Calculated properties

| Compound | Space group | System | Method | Remark | Result |
|---|---|---|---|---|---|
| Dy2NiAs2 | P63/mmc | - | r2SCAN | - | plasma frequency 2.07 eV; rms Fermi velocity 3.87 ×10⁵ m/s; resistivity times mean free path 47.6 ×10⁻¹⁶ Ω m²; lowest plasma frequency 1.61 eV; highest plasma frequency 2.27 eV; resistivity times mean free path along best axis 41.1 ×10⁻¹⁶ Ω m² |
| Ir4TeSe5 | P21212 | - | HSE06 | - | computed least direct gap 0.70 eV |
| C4H10Cl4S2Te | P21 | - | HSE06 | - | computed least direct gap 3.14 eV; computed band gap with spin-orbit coupling 2.88 eV; computed least direct gap with spin-orbit coupling 2.88 eV |
| (110) WPd2Ag surface | P4/mmm | 7.9 Å thick film | r2SCAN | - | surface energy 1.9 J/m2 |
| Ga3AlN4 | Pm | interstitial N, in the growth that favours it most | r2SCAN with HSE06 band edges | further charges may be stable | formation energy with Fermi level at valence band top (charge +3) 3.28 eV; formation energy with Fermi level at valence band top (charge +2) 3.38 eV; formation energy with Fermi level at valence band top (charge +1) 3.59 eV; formation energy with Fermi level at valence band top (charge 0) 5.64 eV; formation energy with Fermi level at valence band top (charge -1) 8.03 eV |
| MgCu5Ga7 | Imm2 | - | r2SCAN | - | net moment 0.0 μB/atom |
| NiBi2/AlGaN2(0001) interface | - | - | r2SCAN with HSE06 band edges | this method failed its lab check | electron barrier 1.65 eV; hole barrier 2.54 eV |
| hcp Co | P63/mmc | +1.5% shear strain between [1-100] and [0001] | HSE06 | doubtful: it relaxed to a cell whose proportions differ from the given one's by over 8% | lowest optical phonon at the zone centre (negative if imaginary) -410.2 cm⁻¹ |
| Be2GeSiP4 | I-4 | - | GAM | - | energy of formation -0.1 eV/atom |
| Ba3Te2O9 | R-3c | - | r2SCAN | - | vibrational free energy (50 K) 59 meV/atom; vibrational free energy (100 K) 56 meV/atom; vibrational free energy (200 K) 43 meV/atom; vibrational free energy (298 K) 21 meV/atom; vibrational free energy (600 K) -82 meV/atom; vibrational free energy (1000 K) -274 meV/atom |
| Ag3(PO4)2 | P1 | - | r2SCAN | - | elastic constant (C45) -1.8 GPa; elastic constant (C46) -3.0 GPa; elastic constant (C56) -4.4 GPa |
| Sb2AsS2 | C2/m | - | r2SCAN + spin-orbit coupling | - | valence spin splitting 0.00 meV; valence spin splitting coefficient α 0.00 eV Å; conduction spin splitting 0.00 meV; conduction spin splitting coefficient α 0.00 eV Å |
| CaCu2SiS4 | I-42m | - | r2SCAN | signs depend on the cell's orientation | second-harmonic coefficient (d14) -5.24 pm/V |
| Sr2Pt4AgP3 | P-4m2 | - | r2SCAN | - | density 10.23 g/cm³; mean distance to the nearest neighbour 2.585 Å; lattice constant a 4.366 Å; lattice constant c 9.841 Å; mean distance from the P site to its first shell of neighbours 2.494 Å |
| LiCa4B3N6 | Im-3m | - | r2SCAN | - | vibrational free energy (50 K) 87 meV/atom; vibrational free energy (100 K) 86 meV/atom; vibrational free energy (200 K) 78 meV/atom; vibrational free energy (298 K) 63 meV/atom; vibrational free energy (600 K) -17 meV/atom; vibrational free energy (1000 K) -175 meV/atom |
| LaYIr2B2N2 | P4mm | - | r2SCAN | - | energy of formation -1.3 eV/atom |
| V2RhIr | P4/mmm | - | r2SCAN | - | states at Fermi level with spin-orbit coupling 1.03 per eV per atom; cohesive energy with spin-orbit coupling 5.71 eV/atom |
| pyrochlore Tl2Mn2O7 | - | temperature: 300 K | r2SCAN+U | - | median free path (heat carriers) 16 nm; median speed (heat carriers) 2.8 km/s; median lifetime (heat carriers) 6.9 ps |
| Ca2(SO4)(OH)2 | C2/c | - | r2SCAN | - | hole mass (at 8° from c) 4.4 m_e; hole mass (along b) 8.7 m_e; hole mass (at 8° from the normal to the bc plane) 12 m_e |
| CsPb(CO3)F | P-6m2 | - | r2SCAN | - | energy above hull 0.0 meV/atom; cohesive energy 4.86 eV/atom; density 5.50 g/cm³; formation energy with spin-orbit coupling -1.877 eV/atom |
| Mg2TaN3 | C2/m | N monovacancy, crystallographic position 8j, x/a = 0.25, y/b = 0.17, z/c = 0.27 | HSE06 | further charges may be stable | transition level above valence band (+3/+2) 1.13 eV; transition level below conduction band (+3/+2) 1.00 eV; transition level above valence band (+2/+1) 1.61 eV; transition level below conduction band (+2/+1) 0.52 eV; transition level above valence band (+1/0) 2.13 eV; transition level below conduction band (+1/0) 0.00 eV |
| Sc6WO12 | R-3 | - | r2SCAN | - | rms displacement along one axis (O, 0 K) 5.4 pm; rms displacement along one axis (O, 300 K) 7.8 pm; rms displacement along one axis (Sc, 0 K) 4.2 pm; rms displacement along one axis (Sc, 300 K) 7.1 pm; rms displacement along one axis (W, 0 K) 2.6 pm; rms displacement along one axis (W, 300 K) 5.5 pm |
| YPd9Zn2 | P4/mmm | - | r2SCAN | - | unscreened plasma energy of free electrons 3.96 eV; least unscreened plasma energy over polarisations 3.43 eV; sunlight absorbed by an opaque piece 38 %; daylight through a 10 nm film 20 %; width of hyperbolic range 0.00 eV; mean interband ε2 from 800 to 2500 nm 37 |
| Sr6As2PI3 | C2/m | - | HSE06 | - | computed least direct gap 2.30 eV; computed band gap with spin-orbit coupling 2.07 eV; computed least direct gap with spin-orbit coupling 2.28 eV |